With r2SCAN meta-GGA, we obtain for Ga$_4$La$_2$MgPt$_3$ [P$\bar{4}$m2] a volume of the conventional unit cell (Z = 1) of 200.9 Å³.
With DFT (PBE), we obtain for AlInPSb [P3m1] a conventional cell volume of 111.8 Å³, a number of formula units Z of 1 and a volume per atom of 27.95 Å³.
Calculations on KIF6 [R-3] with r2SCAN+D3(BJ)-ATM yield a cell volume (hexagonal axes) of 366.6 Å³ and a number of atoms in the cell of 24.
With SevenNet-0 (machine-learned potential), we obtain for AlInSb$_2$ [P6$_3$mc] a cell volume V of 248.0 Å³ and a number of formula units Z of 2.
Calculations on As$_4$Ga$_3$In$_2$Sb [I$\bar{4}$m2] with PET-MAD-S 1.6 (machine-learned potential) yield a unit cell volume of 523.0 Å³ and a number of formula units Z of 2.
Calculations on AgSn$_3$ [P$\bar{6}$m2] with DFT (PBE) yield a unit cell volume (Z = 1) of 101.3 Å³ and a volume per atom of 25.33 Å³.
With DFT-LDA, we obtain for GaHf$_2$ [I4/mcm] a unit cell volume of 224.0 Å³ and a number of atoms in the cell of 12.
With MACE-MPA-0 (machine-learned potential), we obtain for ZB gallium(III) arsenide a cell volume (Z = 4) of 189.0 Å³.
With r2SCAN meta-GGA, we obtain for BaHf$_2$O$_6$Pb [I4mm] a cell volume (Z = 2) of 289.3 Å³.
With DFT (PBEsol), we obtain for Ga$_2$PdSr [R$\bar{3}$m] a conventional cell volume (hexagonal axes) of 264.7 Å³ and a number of formula units Z of 3.
Calculations on K$_3$NiO$_6$Pd$_2$ [C2/m] with r2SCAN+U yield a unit cell volume of 307.2 Å³, a number of atoms in the cell of 24 and a volume per atom of 12.80 Å³.
With r2SCAN meta-GGA, we obtain for Ac$_2$HfNiO$_6$ [P2$_1$/c] a unit cell volume of 271.6 Å³, a number of atoms in the cell of 20 and a volume per atom of 13.58 Å³.